{"formula": "TlLiNaKF6", "sg": "No. 4", "xc": "r2SCAN meta-GGA", "cell volume (20 atoms) [Å³]": 295.4, "volume per atom [Å³]": 14.77}
{"formula": "C12H17NO4", "sg": "No. 2", "xc": "r²SCAN+rVV10", "unit-cell volume (68 atoms) [Å³]": 576.0}